Calculated properties

## YB$_{12}$(100) [Fm-3m]/Si(100) [Fd-3m]
r2SCAN+rVV10 results
shortest interfacial contact distance: 2.18 angstrom
interface dipole (ID): 0.527 eV

## Si(111) [Fd-3m]/ScAl$_{3}$N$_{4}$(010) [Cm] [wurtzite (11-20)]
r2SCAN+rVV10 results
shortest interfacial contact distance: 1.78 angstrom
interface dipole (ID): 1.98 eV

## alpha-(UO$_{2}$)$_{2}$(C$_{2}$O$_{4}$)(OH)$_{2}$·2H$_{2}$O
r2SCAN+rVV10 results
mean net atomic charge of U from Bader analysis: 3.11 e
mean net atomic charge of H from Bader analysis: 0.65 e
mean net atomic charge of C from Bader analysis: 1.77 e
mean net atomic charge of O from Bader analysis: -1.14 e

## La3S4 in I-43d
r2SCAN+D3 results
shear modulus of a randomly oriented polycrystal: 31.4 GPa
tensile modulus (isotropic): 83.7 GPa
aggregate Poisson's ratio: 0.332
elastic stiffness c11: 124 GPa
elastic stiffness c12: 62.9 GPa
elastic stiffness c13: 62.9 GPa

## OSc$_{4}$ in Cmce, (110) surface plane
r2SCAN results
surface formation energy: 1.4 J/m^2

## NiCuBi in P4/nmm
r2SCAN results
electronic density of states at the Fermi level N(E$_{F}$): 0.59 per eV per atom

## Ni2In in Cmcm, +3% uniaxial strain along [100]
r2SCAN results
electronic density of states near the Fermi level (within about 0.2 eV): 0.692 states/eV per atom
strain energy: 1.987 meV atom⁻¹
σ (uniaxial, tension positive): 1.837 GPa

## Al2SeS2 in I41md, electrons
HSE06 with spin–orbit coupling results
maximum power factor per unit relaxation time (PF/τ) at 300 K: 2.5 ×10¹⁰ W/(m K² s)
maximum power factor per unit relaxation time (PF/τ) at 600 K: 8.7 ×10¹⁰ W/(m K² s)
maximum power factor per unit relaxation time (PF/τ) at 900 K: 17 ×10¹⁰ W/(m K² s)

## BaF$_{2}$Fe$_{2}$O$_{7}$P$_{2}$ in Pmmn
r2SCAN+U results
net spin moment: 0.0 μB/atom

## CuMn(SeO4)2 in C2/m
r2SCAN+U results
E$_{hull}$: 102 meV atom⁻¹
mass per unit volume: 4.53 g/cm³

## CeFeS$_{3}$Tl in Cmcm
r2SCAN+rVV10 results
N(E$_{F}$) including spin-orbit coupling: 0.20 per eV per atom

## Cl$_{6}$Cs$_{2}$CuMn in I4/mmm, (100) surface plane, d$_{slab}$ = 14.4 Å
SevenNet-0 (machine-learned potential) results
surface formation energy: 0.1 J/m^2

## NaLiSi$_{2}$O$_{5}$·2H$_{2}$O in C2/c
r2SCAN results
highest polar LO phonon frequency: 3644 1/cm

## LuAlH6 in R-3m, at 2 GPa
r2SCAN+D4 results
remark: doubtful
harmonic mean of the directional hole effective masses: 0.457 mₑ

## Bi(01-12) [R-3m]/BaZrO$_{3}$(100) [Pm-3m]
r2SCAN+rVV10 results
remark: this method failed a lab check: work of separation
ideal work of separation (W$_{sep}$): 0.511 J/m^2

## NaCl-type BrTl
r2SCAN+rVV10 results
energy separation between the two highest valence bands: 1.64 eV